DFT results

With hybrid DFT (HSE06), we obtain for a F_i center in SnB2O3F2 (space group #157) a (+/−) CTL above the VBM of 2.03 eV and a (+/−) CTL below the CBM of 3.77 eV.
Calculations on Ge on Mg's site in Mg2GeS4 (space group Pnma) (site 4a at 0 0 0) with r2SCAN with HSE06 band edges (remark: further charges may be stable) yield a (2+/+) CTL above the VBM of 1.00 eV, a (2+/+) CTL below the CBM of 2.50 eV, a (+/0) CTL above the VBM of 1.37 eV and a (+/0) CTL below the CBM of 2.13 eV.
With DD-RSH-CAM, we obtain for a V_H center in C12H18Al2Cl6S2 (space group #15) a (+/0) CTL above the VBM of 0.73 eV, a (+/0) CTL below the CBM of 6.29 eV, a (0/−) CTL above the VBM of 5.42 eV and a (0/−) CTL below the CBM of 1.60 eV.
With r2SCAN with HSE06 band edges, we obtain for a Mg_Cu center in CuLiCO3 (space group #14) (remark: further charges may be stable) a (+/−) CTL above the VBM of 2.18 eV and a (+/−) CTL below the CBM of 1.38 eV.
With DD-RSH-CAM, we obtain for a P_Al center in corundum (aluminum(III) oxide) (remark: further charges may be stable) a (2+/0) CTL above the VBM of 6.15 eV, a (2+/0) CTL below the CBM of 3.90 eV, a (0/2−) CTL above the VBM of 7.56 eV, a (0/2−) CTL below the CBM of 2.49 eV, a (2−/3−) CTL above the VBM of 8.36 eV and a (2−/3−) CTL below the CBM of 1.70 eV.
Calculations on a F_S center in tungsten sulfide selenide (space group #187) with hybrid DFT (HSE06) yield a (+/0) CTL above the VBM of 0.29 eV and a (+/0) CTL below the CBM of 0.88 eV.
Calculations on Sn on In's site in YInF6 (space group Fm-3m) with r2SCAN with HSE06 band edges yield a (+/−) CTL above the VBM of 6.23 eV and a (+/−) CTL below the CBM of 2.06 eV.
Calculations on a Sn_Bi center in Bi2Ba2O5 (space group #14) with hybrid DFT (HSE06) yield a (+/−) CTL above the VBM of 1.87 eV and a (+/−) CTL below the CBM of 1.14 eV.
With hybrid DFT (HSE06), we obtain for a Sn_As center in Ru3Ti2As2 (space group #160) (site 3a at 0 0 0.25) a (0/−) CTL above the VBM of 0.00 eV and a (0/−) CTL below the CBM of 0.89 eV.
Calculations on a V_Nd center in NdPS (space group #62) (site 4c at 0.02 0.25 0.15) with hybrid DFT (HSE06) (remark: further charges may be stable; 4f levels left out) yield a (−/2−) CTL above the VBM of 0.74 eV and a (−/2−) CTL below the CBM of 0.02 eV.
With r2SCAN with HSE06 band edges, we obtain for O vacancy in CaAs2O6 (space group P-31m) (remark: further charges may be stable) a (2+/0) CTL above the VBM of 2.94 eV, a (2+/0) CTL below the CBM of 2.77 eV, a (0/−) CTL above the VBM of 4.53 eV, a (0/−) CTL below the CBM of 1.18 eV, a (−/2−) CTL above the VBM of 4.96 eV and a (−/2−) CTL below the CBM of 0.75 eV.
With r2SCAN with HSE06 band edges, we obtain for a Ge_As center in orthorhombic zinc monoarsenide a (0/−) CTL above the VBM of 0.01 eV and a (0/−) CTL below the CBM of 0.90 eV.